{"formula": "C₂₂H₁₀Cl₄N₂", "sg": "P1̄, no. 2", "xc": "r2SCAN + SOC", "hole-band spin splitting [meV]": 0.00, "spin-splitting coefficient αVB [eV Å]": 0.00, "spin-splitting energy ΔE (CB) [meV]": 0.00, "CB spin-splitting coefficient α [eV Å]": 0.00}
{"formula": "ordered W₀.₅Mo₀.₅TeSe", "sg": "P3m1, no. 156", "xc": "r2SCAN + SOC", "hole-band spin splitting [meV]": 0.00, "spin-splitting energy ΔE (CB) [meV]": 66}
{"formula": "Cs₂NaLuAs₂", "sg": "Ibam, no. 72", "xc": "r2SCAN + SOC", "hole-band spin splitting [meV]": 0.00, "spin-splitting coefficient αVB [eV Å]": 0.00, "spin-splitting energy ΔE (CB) [meV]": 0.00, "CB spin-splitting coefficient α [eV Å]": 0.00}
{"formula": "YHBrCl", "sg": "R3m", "xc": "r2SCAN + SOC", "hole-band spin splitting [meV]": 78, "spin-splitting coefficient αVB [eV Å]": 0.45, "spin-splitting energy ΔE (CB) [meV]": 12}
{"formula": "SrSnO₃", "sg": "Cmcm, no. 63", "xc": "r2SCAN + SOC", "hole-band spin splitting [meV]": 0.00, "spin-splitting coefficient αVB [eV Å]": 0.00, "spin-splitting energy ΔE (CB) [meV]": 0.00, "CB spin-splitting coefficient α [eV Å]": 0.00}
{"formula": "TlSr₂TaO₆", "sg": "P2₁/c, no. 14", "xc": "r2SCAN + SOC", "hole-band spin splitting [meV]": 0.00, "spin-splitting coefficient αVB [eV Å]": 0.00, "spin-splitting energy ΔE (CB) [meV]": 0.00, "CB spin-splitting coefficient α [eV Å]": 0.00}
{"formula": "Cu₄ZrSe₄", "sg": "I4̄2m, no. 121", "xc": "r2SCAN + SOC", "hole-band spin splitting [meV]": 0.00, "spin-splitting energy ΔE (CB) [meV]": 0.00}
{"formula": "BiSF", "sg": "P3m1, no. 156", "xc": "r2SCAN + SOC", "hole-band spin splitting [meV]": 25, "spin-splitting energy ΔE (CB) [meV]": 220, "CB spin-splitting coefficient α [eV Å]": 1.7}
{"formula": "Ca2HgBr6", "sg": "C2/m", "xc": "r2SCAN + SOC", "hole-band spin splitting [meV]": 0.00, "spin-splitting coefficient αVB [eV Å]": 0.00, "spin-splitting energy ΔE (CB) [meV]": 0.00, "CB spin-splitting coefficient α [eV Å]": 0.00}
{"formula": "(H₃O)HSO₄", "sg": "P2₁2₁2₁, no. 19", "xc": "r2SCAN + SOC", "hole-band spin splitting [meV]": 6, "spin-splitting energy ΔE (CB) [meV]": 0.00}
{"formula": "RbTiO(AsO4)", "sg": "Pna21", "xc": "r2SCAN + SOC", "hole-band spin splitting [meV]": 0.00, "spin-splitting energy ΔE (CB) [meV]": 0.00}
{"formula": "C7H8Cl2O4", "sg": "C2", "xc": "r2SCAN + SOC", "hole-band spin splitting [meV]": 0.00, "spin-splitting energy ΔE (CB) [meV]": 0.00}
{"formula": "In₂PaTaO₈", "sg": "Cmmm, no. 65", "xc": "r2SCAN + SOC", "hole-band spin splitting [meV]": 0.00, "spin-splitting coefficient αVB [eV Å]": 0.00, "spin-splitting energy ΔE (CB) [meV]": 0.00, "CB spin-splitting coefficient α [eV Å]": 0.00}
{"formula": "Bi₂MgSe₄", "sg": "R3̄m, no. 166", "xc": "r2SCAN + SOC", "hole-band spin splitting [meV]": 0.00, "spin-splitting coefficient αVB [eV Å]": 0.00, "spin-splitting energy ΔE (CB) [meV]": 0.00, "CB spin-splitting coefficient α [eV Å]": 0.00}
{"formula": "Cs₂SrPbF₆", "sg": "Fm3̄m, no. 225", "xc": "r2SCAN + SOC", "hole-band spin splitting [meV]": 0.00, "spin-splitting coefficient αVB [eV Å]": 0.00, "spin-splitting energy ΔE (CB) [meV]": 0.00, "CB spin-splitting coefficient α [eV Å]": 0.00}
{"formula": "Pb3Zn3V2TeO14", "sg": "P321", "xc": "r2SCAN + SOC", "hole-band spin splitting [meV]": 16, "spin-splitting coefficient αVB [eV Å]": 0.16, "spin-splitting energy ΔE (CB) [meV]": 2, "CB spin-splitting coefficient α [eV Å]": 0.11}